DFT (r2SCAN) gives V$_2$Sc [No. 139] a volume of the unit cell (Z = 2) of 104.4 Å³. DFT (PBEsol) gives MgBa$_2$Si [No. 38] a unit cell volume of 284.1 Å³ and a number of atoms in the cell of 8. DFT (PBEsol) gives Ag3CeBi2 [P-3m1] a unit cell volume (6 atoms) of 141.1 Å³ and a volume per atom of 23.52 Å³. r2SCAN+rVV10 gives AgCNO [No. 63] a cell volume V (16 atoms) of 229.0 Å³. DFT (r2SCAN) predicts that Al$_4$Au$_4$ZrHf$_3$ [No. 44] has a volume of the unit cell of 434.7 Å³ and a number of formula units Z of 2. r2SCAN+U predicts that PtNiO$_2$ [No. 166] has a cell volume (hexagonal axes) of 130.0 Å³ and a number of atoms in the cell of 12. hybrid DFT (HSE06) predicts that PaLa$_2$CsO$_6$ [No. 164] has a cell volume (10 atoms) of 170.1 Å³. DFT (r2SCAN) predicts that AgTiZr [No. 129] has a volume of the unit cell (6 atoms) of 114.7 Å³. r2SCAN+rVV10 predicts that Na$_2$H$_3$IO$_6$ [No. 146] has a unit-cell volume (hexagonal axes, Z = 3) of 370.4 Å³. rev-vdW-DF2 predicts that ZnPbSSe [No. 160] has a unit cell volume (hexagonal axes, Z = 3) of 341.8 Å³ and a volume per atom of 28.49 Å³. DFT (r2SCAN) predicts that Sn$_4$TiZr$_3$O$_{12}$ [No. 6] has a volume of the unit cell of 283.8 Å³ and a number of atoms in the cell of 20. DFT (PBEsol) gives Zn$_2$SSe [No. 160] a unit-cell volume (hexagonal axes) of 249.5 Å³, a number of formula units Z of 3 and a volume per atom of 20.79 Å³. DFT (r2SCAN) gives Be$_2$Hf$_5$C$_4$ [No. 194] a volume of the unit cell of 276.3 Å³ and a number of atoms in the cell of 22. MS0 gives rock-salt strontium selenide [No. 225] a unit cell volume (Z = 4) of 249.9 Å³. RPBE gives Al$_5$GaAs$_3$P$_3$ [No. 25] a unit cell volume (12 atoms) of 273.0 Å³ and a volume per atom of 22.75 Å³. r2SCAN+rVV10 predicts that PdCa$_3$Sb$_2$ [No. 62] has a unit cell volume of 658.1 Å³ and a number of atoms in the cell of 24. DFT (LDA) gives BiIn$_2$ [No. 194] a cell volume V of 161.6 Å³, a number of formula units Z of 2 and a volume per atom of 26.93 Å³. PET-OMAD-S (machine-learned potential) predicts that Pd$_5$YSi [No. 123] has a unit-cell volume (7 atoms) of 111.8 Å³ and a volume per atom of 15.97 Å³. hybrid DFT (HSE06) gives IrCoSb$_2$Te$_2$ [No. 4] a volume of the conventional unit cell (12 atoms) of 252.5 Å³ and a volume per atom of 21.04 Å³. DFT (r2SCAN) predicts that Ru$_2$ThGe$_2$ [No. 139] has a volume of the unit cell of 182.3 Å³ and a number of atoms in the cell of 10. HSE12s predicts that Al$_5$N$_4$As [No. 119] has a unit cell volume (20 atoms) of 242.3 Å³. DFT (LDA) predicts that AlZnMg$_2$ [No. 99] has a unit cell volume (Z = 1) of 70.83 Å³ and a volume per atom of 17.71 Å³. HSE06+D3(BJ) predicts that La$_5$C [No. 166] has a unit cell volume (hexagonal axes, Z = 3) of 545.4 Å³ and a volume per atom of 30.30 Å³. rVV10 predicts that YBr (yttrium monobromide) [No. 164] has a volume of the unit cell (4 atoms) of 122.8 Å³.